Simulation summary

AuSiP (R3m, #160), valence-band holes / HSE06+SOC / Seebeck coefficient α for a doping density of 1e+18/cm³ at 900 K: 817 uV/K / Seebeck coefficient α for a doping density of 1e+19/cm³ at 900 K: 634 uV/K / Seebeck coefficient α for a doping density of 1e+20/cm³ at 900 K: 436 uV/K / Seebeck coefficient α for a doping density of 1e+21/cm³ at 900 K: 238 uV/K
Rb2CeCuF8 (P-1, #2) / r²SCAN+U / magnetic moment: 0.08 μB/atom
Sc12Co6Pt (Im-3) / r²SCAN / plasma energy ħω_p: 1.68 eV / rms electron group velocity at E_F: 1.66 ×10⁵ m/s / bulk resistivity × electron mean free path: 33.1 ×10⁻¹⁶ Ω m² / current spin polarisation P: -9 %
YbHg (100) (Pm-3m)/CaWO4 (001) (I41/a) stack / r²SCAN+rVV10 (remark: this method failed a lab check: work of separation) / work per unit area to separate the interface into two free surfaces: 2.19 J/m^2
Sr4SSe3 (P4/mmm, #123) / r²SCAN+D3(BJ) / frequency of the lowest Γ-point optical mode (negative values denote imaginary frequencies): 52.11 cm⁻¹ / average ε_∞: 4.621 / mean long-wavelength refractive index: 2.150 / optical birefringence (extraordinary minus ordinary): -0.002
La2Pd6GeB (R-3m, #166) / r²SCAN / Im ε_inter at ħω = 3 eV: 10 / Im ε_inter at ħω = 5 eV: 8.5
sodalite-type Mg4P6N12S, conduction-band electrons / r²SCAN+SOC / Seebeck coefficient α for a doping density of 1e+18/cm³ at 300 K: -401 uV/K / Seebeck coefficient α for a doping density of 1e+19/cm³ at 300 K: -210 uV/K / Seebeck coefficient α for a doping density of 1e+20/cm³ at 300 K: -67 uV/K
Mg2MnGaN4 (Pmn21) / r²SCAN / 300 K effective density of valence-band states N_V: 3.4e+19 cm⁻³ / splitting between the top valence band and the next same-spin band: 0.64 eV / splitting between the highest spin-up and highest spin-down valence states: 1.25 eV